Compound, Space group, Theory, Color coordinate L*, CIELAB a*, CIELAB b*, C*
As2CaPdRh, I-4m2, DFT (r2SCAN), 73, 2, 5, 5
Pt12GaSn3, P4/mmm, DFT (r2SCAN), 83, -1, 2, 2
EuGe2Ir2, I4/mmm, DFT (r2SCAN), 71, 2, 5, 5
In6LaY2, P6/mmm, DFT (r2SCAN), 82, -1, 4, 4
HfNbTa2, Immm, DFT (r2SCAN), 75, 11, 7, 13
IrNbTa2, Ama2, DFT (r2SCAN), 83, 1, -2, 2
AuBa2PdSr6, Fm-3m, DFT (r2SCAN), 82, -9, 17, 19
GeTiY, P4/nmm, DFT (r2SCAN), 74, 3, -5, 5